Computed values

| crystal | symmetry | case | functional | remark | result |
|---|---|---|---|---|---|
| HgIr2S4 | Fd-3m | - | r²SCAN | - | CV at 50 K 38.5 J/(mol K); CV at 100 K 79.1 J/(mol K); CV at 200 K 133.0 J/(mol K); CV at 298 K 152.6 J/(mol K); CV at 600 K 168.7 J/(mol K); CV at 1000 K 172.2 J/(mol K) |
| tetragonal Sr2Cu4AuGe3 | P-4m2, no. 115 | - | r²SCAN | - | formation energy relative to the convex hull 74 meV/atom; E_coh per atom 3.78 eV atom⁻¹; DOS at EF 0.37 per eV per atom; unenhanced Sommerfeld coefficient γ 8.8 mJ/(mol K²); density ρ 7.48 g/cm3; spin-orbit-corrected formation energy per atom -0.360 eV atom⁻¹ |
| tetragonal SrScPt | P4/nmm, no. 129 | - | r²SCAN | - | formation energy relative to the convex hull 5 meV/atom; E_coh per atom 4.73 eV atom⁻¹; DOS at EF 0.98 per eV per atom; unenhanced Sommerfeld coefficient γ 6.96 mJ/(mol K²); density ρ 6.69 g/cm3; spin-orbit-corrected formation energy per atom -0.887 eV atom⁻¹ |
| monoclinic Fe3Si2O8 | P21/c, no. 14 | - | r²SCAN+U | - | CV at 50 K 21 J/(mol K); CV at 100 K 78 J/(mol K); CV at 200 K 169 J/(mol K); CV at 298 K 222 J/(mol K); CV at 600 K 289 J/(mol K); CV at 1000 K 309 J/(mol K) |
| tetragonal Hf2RhAg3 | P4mm, no. 99 | - | r²SCAN | - | formation energy relative to the convex hull 98 meV/atom; E_coh per atom 4.72 eV atom⁻¹; DOS at EF 0.38 per eV per atom; unenhanced Sommerfeld coefficient γ 5.46 mJ/(mol K²); density ρ 12.19 g/cm3; spin-orbit-corrected formation energy per atom -0.257 eV atom⁻¹ |
| tetragonal Mg6RhPt | I4/mmm, no. 139 | - | r²SCAN | - | formation energy relative to the convex hull 75 meV/atom; E_coh per atom 3.08 eV atom⁻¹; DOS at EF 0.33 per eV per atom; unenhanced Sommerfeld coefficient γ 6.16 mJ/(mol K²); density ρ 4.94 g/cm3; spin-orbit-corrected formation energy per atom -0.396 eV atom⁻¹ |
| WPd2Au | R-3m | - | PBEsol+DMFT | - | electronic specific-heat coefficient γ 7.384 mJ/(mol K²) |
| LiCo5Al6 | Cmmm | - | r²SCAN | - | formation energy relative to the convex hull 35 meV/atom; E_coh per atom 4.34 eV atom⁻¹; DOS at EF 0.34 per eV per atom; unenhanced Sommerfeld coefficient γ 9.6 mJ/(mol K²); density ρ 5.50 g/cm3 |
| Au2GaSi2 | P21/m | - | PET-MAD, harmonic, on a structure that the potential relaxed and DFT didn't | - | upper-to-lower edge frequency ratio of the lowest phonon band gap (machine-learning potential, 1 if no gap) 1; zero-point vibrational energy (ZPVE) from a machine-learning interatomic potential 35.9 meV/atom; vibrational entropy at 298 K by a learned potential 182.0 J/(mol K) |
| non-crystalline Zr38.5O30.8N30.8 | - | - | r²SCAN+rVV10 | a learned potential made the glass | S_vib(300 K) 2.29 k_B per atom; zero-point vibrational energy 68.3 meV/atom |
| cubic FeNi7 | Fm-3m, no. 225 | - | r²SCAN | - | formation energy relative to the convex hull 17 meV/atom; E_coh per atom 4.71 eV atom⁻¹; DOS at EF 0.85 per eV per atom; unenhanced Sommerfeld coefficient γ 16.08 mJ/(mol K²); density ρ 9.07 g/cm3 |
| (10-11)-oriented rhombohedral Co2CuSn4 surface | R-3m, no. 166 | 3.5 Å thick layer | PBEsol+DMFT | - | electronic specific-heat coefficient γ 17.962 mJ/(mol K²) |
| tetragonal Hf5ZrRu4 | P4/mmm, no. 123 | - | r²SCAN | - | formation energy relative to the convex hull 23 meV/atom; E_coh per atom 6.94 eV atom⁻¹; DOS at EF 0.38 per eV per atom; unenhanced Sommerfeld coefficient γ 8.9 mJ/(mol K²); density ρ 12.84 g/cm3; spin-orbit-corrected formation energy per atom -0.682 eV atom⁻¹ |
| Ca2LaAgF8 | I4/mmm | - | r²SCAN | - | CV at 50 K 53 J/(mol K); CV at 100 K 144 J/(mol K); CV at 200 K 238 J/(mol K); CV at 298 K 269 J/(mol K); CV at 600 K 292 J/(mol K); CV at 1000 K 296 J/(mol K) |
| cubic TaNiGa | F-43m, no. 216 | - | r²SCAN | - | phonon contribution to the entropy (T = 50 K) 5.4 J/(mol K); phonon contribution to the entropy (T = 100 K) 24.0 J/(mol K); phonon contribution to the entropy (T = 200 K) 60.9 J/(mol K); phonon contribution to the entropy (T = 298 K) 87.3 J/(mol K); phonon contribution to the entropy (T = 600 K) 137.4 J/(mol K); phonon contribution to the entropy (T = 1000 K) 175.2 J/(mol K) |
| orthorhombic NdTe3 | Cmcm, no. 63 | - | r²SCAN+rVV10 | 4f levels left out | formation energy relative to the convex hull 0.0 meV/atom; DOS at EF 0.20 per eV per atom; unenhanced Sommerfeld coefficient γ 1.88 mJ/(mol K²); density ρ 6.99 g/cm3; spin-orbit-corrected formation energy per atom -1.155 eV atom⁻¹ |